First-principles data

crystal	space group	system	theory	remark	result
PrAuSn	P6₃mc	CB electrons	r2SCAN with spin–orbit coupling	The undoped crystal's own electrons and holes change the coefficient by 10 μV/K or more up to 10²¹ per cm³ at 300 K, up to 10²¹ at 600 K and up to 10²¹ at 900 K, and the second set's often at heavier doping and lower temperature too. Those values hang on the overlap, and on giving electrons and holes the same relaxation time. r2SCAN can close a real gap. In the DFT code and without spin-orbit coupling, HSE06 gives these bands no gap	maximum PF/τ at 300 K 11 ×10¹⁰ W/(m K² s); maximum PF/τ at 600 K 20 ×10¹⁰ W/(m K² s); maximum PF/τ at 900 K 22 ×10¹⁰ W/(m K² s)
BaZnF₄	Cmc2₁	hole-type charge carriers	HSE06 with spin–orbit coupling	-	maximum PF/τ at 300 K 34 ×10¹⁰ W/(m K² s); maximum PF/τ at 600 K 42 ×10¹⁰ W/(m K² s); maximum PF/τ at 900 K 44 ×10¹⁰ W/(m K² s)
Ba₇Pd(BO₃)₆	R3̄	CB electrons	HSE06 with spin–orbit coupling	The electrons are so heavy that they may hop rather than move in bands, which the calculation assumes	maximum PF/τ at 300 K 0.41 ×10¹⁰ W/(m K² s); maximum PF/τ at 600 K 0.23 ×10¹⁰ W/(m K² s); maximum PF/τ at 900 K 0.16 ×10¹⁰ W/(m K² s)
Ba2CdAs2	Cmc21	holes	r2SCAN with spin–orbit coupling	The undoped crystal's own electrons and holes change the coefficient by 10 μV/K or more up to 10¹⁸ per cm³ at 900 K, and the second set's often at heavier doping and lower temperature too. Those values hang on the gap, and on giving electrons and holes the same relaxation time. r2SCAN usually makes a gap too narrow. HSE06 gives these bands a gap of 1.03 eV	maximum PF/τ at 300 K 4.6 ×10¹⁰ W/(m K² s); maximum PF/τ at 900 K 22 ×10¹⁰ W/(m K² s)
cubic Rb₂TeI₆	-	CB electrons	r2SCAN with spin–orbit coupling	-	maximum PF/τ at 300 K 8.4 ×10¹⁰ W/(m K² s); maximum PF/τ at 600 K 22 ×10¹⁰ W/(m K² s); maximum PF/τ at 900 K 34 ×10¹⁰ W/(m K² s)
BaSe2S	P-421m	electrons	HSE06 with spin–orbit coupling	-	maximum PF/τ at 300 K 5.5 ×10¹⁰ W/(m K² s); maximum PF/τ at 600 K 18 ×10¹⁰ W/(m K² s); maximum PF/τ at 900 K 34 ×10¹⁰ W/(m K² s)
BiTa₂O₆F	Imma	hole-type charge carriers	r2SCAN with spin–orbit coupling	-	maximum PF/τ at 300 K 17 ×10¹⁰ W/(m K² s); maximum PF/τ at 600 K 24 ×10¹⁰ W/(m K² s); maximum PF/τ at 900 K 27 ×10¹⁰ W/(m K² s)
Ba2P7Br	P21/m	electrons	HSE06 with spin–orbit coupling	-	(S²σ/τ)_max at T = 300 K subject to abs(S) ≥ 100 μV/K 8.2 ×10¹⁰ W/(m K² s)
paralstonite BaCa(CO₃)₂	-	CB electrons	HSE06 with spin–orbit coupling	-	maximum PF/τ at 300 K 4.1 ×10¹⁰ W/(m K² s); maximum PF/τ at 600 K 11 ×10¹⁰ W/(m K² s); maximum PF/τ at 900 K 16 ×10¹⁰ W/(m K² s)
orthorhombic Cu2GeSe3	Imm2	electrons	r2SCAN with spin–orbit coupling	The undoped crystal's own electrons and holes change the coefficient by 10 μV/K or more up to 10²⁰ per cm³ at 300 K, up to 10²⁰ at 600 K and up to 10²¹ at 900 K, and the second set's often at heavier doping and lower temperature too. Those values, of which some even have their sign reversed, hang on the overlap, and on giving electrons and holes the same relaxation time. r2SCAN can close a real gap	maximum PF/τ at 300 K 4.5 ×10¹⁰ W/(m K² s); maximum PF/τ at 600 K 11 ×10¹⁰ W/(m K² s); maximum PF/τ at 900 K 15 ×10¹⁰ W/(m K² s)
Hf3TiO8	I-42m	holes	HSE06 with spin–orbit coupling	-	maximum PF/τ at 300 K 20 ×10¹⁰ W/(m K² s); maximum PF/τ at 600 K 45 ×10¹⁰ W/(m K² s); maximum PF/τ at 900 K 53 ×10¹⁰ W/(m K² s)
AgBSe₂	C2/c	hole-type charge carriers	r2SCAN with spin–orbit coupling	-	maximum PF/τ at 300 K 12 ×10¹⁰ W/(m K² s); maximum PF/τ at 600 K 28 ×10¹⁰ W/(m K² s); maximum PF/τ at 900 K 43 ×10¹⁰ W/(m K² s)
Sc₂SiO₅	I4₁/amd	CB electrons	r2SCAN with spin–orbit coupling	-	maximum PF/τ at 300 K 3.7 ×10¹⁰ W/(m K² s); maximum PF/τ at 600 K 10 ×10¹⁰ W/(m K² s); maximum PF/τ at 900 K 18 ×10¹⁰ W/(m K² s)
příbramite (CuSbSe₂)	Pnma	CB electrons	HSE06 with spin–orbit coupling	-	maximum PF/τ at 300 K 27 ×10¹⁰ W/(m K² s); maximum PF/τ at 600 K 63 ×10¹⁰ W/(m K² s); maximum PF/τ at 900 K 90 ×10¹⁰ W/(m K² s)
3R-MoTe2	R3m	electrons	HSE06 with spin–orbit coupling	-	maximum PF/τ at 300 K 27 ×10¹⁰ W/(m K² s); maximum PF/τ at 600 K 63 ×10¹⁰ W/(m K² s); maximum PF/τ at 900 K 89 ×10¹⁰ W/(m K² s)
Sr₂Cu₂S₃	C2/m	hole-type charge carriers	r2SCAN with spin–orbit coupling	The undoped crystal's own electrons and holes change the coefficient by 10 μV/K or more up to 10¹⁸ per cm³ at 900 K, and the second set's often at heavier doping and lower temperature too. Those values hang on the gap, and on giving electrons and holes the same relaxation time. r2SCAN usually makes a gap too narrow. HSE06 gives these bands a gap of 1.84 eV	(S²σ/τ)_max at T = 300 K subject to abs(S) ≥ 100 μV/K 15 ×10¹⁰ W/(m K² s)
MgGe2Se3	Immm	holes	r2SCAN with spin–orbit coupling	The undoped crystal's own electrons and holes change the coefficient by 10 μV/K or more up to 10¹⁹ per cm³ at 900 K, and the second set's often at heavier doping and lower temperature too. Those values hang on the gap, and on giving electrons and holes the same relaxation time. r2SCAN usually makes a gap too narrow. HSE06 gives these bands a gap of 0.88 eV	(S²σ/τ)_max at T = 300 K subject to abs(S) ≥ 100 μV/K 5.6 ×10¹⁰ W/(m K² s); (S²σ/τ)_max at T = 600 K subject to abs(S) ≥ 100 μV/K 22 ×10¹⁰ W/(m K² s); (S²σ/τ)_max at T = 900 K subject to abs(S) ≥ 100 μV/K 70 ×10¹⁰ W/(m K² s)
BaSr₂Sb₂	P3̄m1	hole-type charge carriers	r2SCAN with spin–orbit coupling	The undoped crystal's own electrons and holes change the coefficient by 10 μV/K or more up to 10¹⁸ per cm³ at 900 K, and the second set's often at heavier doping and lower temperature too. Those values hang on the gap, and on giving electrons and holes the same relaxation time. r2SCAN usually makes a gap too narrow. HSE06 gives these bands a gap of 1.58 eV	maximum PF/τ at 300 K 10 ×10¹⁰ W/(m K² s); maximum PF/τ at 600 K 19 ×10¹⁰ W/(m K² s); maximum PF/τ at 900 K 23 ×10¹⁰ W/(m K² s)
SrCaMgAs₂	Cmc2₁	CB electrons	HSE06 with spin–orbit coupling	-	(S²σ/τ)_max at T = 600 K subject to abs(S) ≥ 100 μV/K 10 ×10¹⁰ W/(m K² s); (S²σ/τ)_max at T = 900 K subject to abs(S) ≥ 100 μV/K 22 ×10¹⁰ W/(m K² s)
InGaSnO5	P2/m	holes	r2SCAN with spin–orbit coupling	The holes are so heavy that they may hop rather than move in bands, which the calculation assumes	maximum PF/τ at 300 K 7.8 ×10¹⁰ W/(m K² s); maximum PF/τ at 600 K 13 ×10¹⁰ W/(m K² s); maximum PF/τ at 900 K 14 ×10¹⁰ W/(m K² s)
NaMgAs	P4/nmm	CB electrons	HSE06 with spin–orbit coupling	-	(S²σ/τ)_max at T = 300 K subject to abs(S) ≥ 100 μV/K 1.6 ×10¹⁰ W/(m K² s); (S²σ/τ)_max at T = 600 K subject to abs(S) ≥ 100 μV/K 4.5 ×10¹⁰ W/(m K² s)
K₂Mg(CO₃)₂	R3̄m	CB electrons	HSE06 with spin–orbit coupling	-	maximum PF/τ at 300 K 4.2 ×10¹⁰ W/(m K² s); maximum PF/τ at 600 K 12 ×10¹⁰ W/(m K² s); maximum PF/τ at 900 K 20 ×10¹⁰ W/(m K² s)
tetragonal scheelite BiVO₄	-	hole-type charge carriers	HSE06 with spin–orbit coupling	-	maximum PF/τ at 300 K 31 ×10¹⁰ W/(m K² s); maximum PF/τ at 600 K 57 ×10¹⁰ W/(m K² s); maximum PF/τ at 900 K 67 ×10¹⁰ W/(m K² s)
CaSc2S4	Pnma	electrons	r2SCAN with spin–orbit coupling	-	(S²σ/τ)_max at T = 600 K subject to abs(S) ≥ 100 μV/K 13 ×10¹⁰ W/(m K² s)
CaMgSn	Pnma	hole-type charge carriers	HSE06 with spin–orbit coupling	-	maximum PF/τ at 300 K 2.4 ×10¹⁰ W/(m K² s); maximum PF/τ at 600 K 9.1 ×10¹⁰ W/(m K² s); maximum PF/τ at 900 K 19 ×10¹⁰ W/(m K² s)
Pt₃In₇	Im3̄m	CB electrons	HSE06 with spin–orbit coupling	-	maximum PF/τ at 300 K 0.56 ×10¹⁰ W/(m K² s); maximum PF/τ at 600 K 0.30 ×10¹⁰ W/(m K² s); maximum PF/τ at 900 K 0.33 ×10¹⁰ W/(m K² s)
GaS₂	P1̄	CB electrons	r2SCAN with spin–orbit coupling	-	maximum PF/τ at 300 K 11 ×10¹⁰ W/(m K² s); maximum PF/τ at 600 K 30 ×10¹⁰ W/(m K² s); maximum PF/τ at 900 K 50 ×10¹⁰ W/(m K² s)
Ca2SeS	P4/nmm	holes	r2SCAN with spin–orbit coupling	-	maximum PF/τ at 300 K 5.1 ×10¹⁰ W/(m K² s); maximum PF/τ at 600 K 13 ×10¹⁰ W/(m K² s); maximum PF/τ at 900 K 23 ×10¹⁰ W/(m K² s)
Y2Se2S	Cmcm	electrons	HSE06 with spin–orbit coupling	-	maximum PF/τ at 300 K 3.2 ×10¹⁰ W/(m K² s); maximum PF/τ at 600 K 9.0 ×10¹⁰ W/(m K² s); maximum PF/τ at 900 K 16 ×10¹⁰ W/(m K² s)
MgCd₂Se₂S	Cmc2₁	CB electrons	HSE06 with spin–orbit coupling	-	maximum PF/τ at 300 K 1.7 ×10¹⁰ W/(m K² s); maximum PF/τ at 600 K 4.7 ×10¹⁰ W/(m K² s); maximum PF/τ at 900 K 8.4 ×10¹⁰ W/(m K² s)
Sr2(NO3)(OH)3	P-62m	holes	HSE06 with spin–orbit coupling	The holes are so heavy that they may hop rather than move in bands, which the calculation assumes	maximum PF/τ at 300 K 16 ×10¹⁰ W/(m K² s); maximum PF/τ at 600 K 27 ×10¹⁰ W/(m K² s); maximum PF/τ at 900 K 33 ×10¹⁰ W/(m K² s)
Hg2CdTe3	Cc	electrons	HSE06 with spin–orbit coupling	-	maximum PF/τ at 300 K 0.52 ×10¹⁰ W/(m K² s); maximum PF/τ at 600 K 1.7 ×10¹⁰ W/(m K² s); maximum PF/τ at 900 K 3.4 ×10¹⁰ W/(m K² s)